DFT results

r2SCAN meta-GGA run on RbUIrO6 [Imma] finished: average partial charge on rubidium by Bader partitioning = 0.92 e, average partial charge on uranium by Bader partitioning = 3.00 e, average partial charge on iridium by Bader partitioning = 2.20 e, average partial charge on oxygen by Bader partitioning = -1.02 e
r2SCAN meta-GGA run on L12 TaIr3 [Pm-3m] finished: calculated electronic band gap = 0.00 eV
r2SCAN meta-GGA run on SrCaCuO₃ (strontium calcium copper oxide) [Imm2, orthorhombic] finished: elastic constant C11 = 175 GPa, elastic constant C12 = 48.3 GPa, elastic constant C13 = 53.1 GPa, elastic constant C22 = 239 GPa, elastic constant C23 = 103 GPa, elastic constant C33 = 244 GPa
r2SCAN meta-GGA run on SrCu₂Ga intermetallic [R3̄m, rhombohedral] finished: visible light transmittance of a 10 nm film = 53 %, bandwidth of hyperbolic dispersion = 0.47 eV, absorptive part ε_2 of the interband dielectric function averaged from 800 to 2500 nm = 15
r2SCAN+rVV10 run on Bi2WO6 [Fmm2] finished: theoretical density = 9.46 g cm⁻³, crystal binding energy relative to isolated atoms = 5.29 eV atom⁻¹; vs expt.: Bi2WO6 (Pca21): density 9.5 g/cm³
r2SCAN+rVV10 run on C₁₀H₈ClCuN₂S [P1̄, triclinic] finished: modulus of elasticity in shear = 6.6 GPa, E-modulus = 17.3 GPa, Poisson's coefficient ν = 0.31, theoretical density = 1.91 g cm⁻³, bulk modulus = 14.2 GPa, universal elastic anisotropy index = 3.1
r2SCAN meta-GGA run on Hf₄Ge₂N₃ [P6₃/mmc, hexagonal] finished: volume = 14.2 Å³/atom
r2SCAN meta-GGA run on Li₂RhPtCd₂In₂ [P4̄m2, tetragonal] finished: bandwidth of hyperbolic dispersion = 0.00 eV, absorptive part ε_2 of the interband dielectric function averaged from 800 to 2500 nm = 16
r2SCAN + SOC run on NdBr₃ (neodymium bromide) [Cmcm, orthorhombic], mobile holes (h⁺) finished: max. power factor/τ (T = 300 K) = 5.4 ×10¹⁰ W/(m K² s), max. power factor/τ (T = 600 K) = 14 ×10¹⁰ W/(m K² s), max. power factor/τ (T = 900 K) = 23 ×10¹⁰ W/(m K² s)
WC run on FeCo₄Pt intermetallic [F4̄3m, cubic], lattice fixed to that of NbCo₄Pt finished: D(E) averaged from about 0.2 eV below to about 0.2 eV above E_F = 1.323 states/eV per atom, degree of spin polarisation around E_F = -79.16 %, maximum atom-resolved spin moment = 2.914 Bohr magnetons
r2SCAN meta-GGA run on Ba₃Au₄Zn₂Al₂ intermetallic [P3̄m1, trigonal] finished: density of states at the Fermi energy including spin-orbit interaction = 0.56 per eV per atom
r2SCAN meta-GGA run on ScGaN2 [Cm] finished: volume = 10.5 Å³/atom